Computed values

Task: estimate the HSE06 result for Mg on Hf's site next to interstitial F in monoclinic HfO2 [P21/c] (remark: Mg_Hf–F_i(-1) can rearrange into a lower defect; Mg_Hf–F_i can rearrange into a lower defect; the host may rearrange around F_i(0); F_i can rearrange into a lower defect).
Answer: E_b (isolated defects minus complex) for neutral defects 0.45 eV

Q: What does HSE06 give for Ga on In's site next to interstitial F in bixbyite In2O3 [Ia-3] (remark: Ga_In–F_i(+2) can rearrange into a lower defect; Ga_In–F_i can rearrange into a lower defect; F_i(+1) can rearrange into a lower defect; F_i can rearrange into a lower defect)?
A: The E_b (isolated defects minus complex) for (Ga_{In}–Fᵢ)²⁺ from Ga_{In}⁺ + Fᵢ⁺ is 0.38 eV.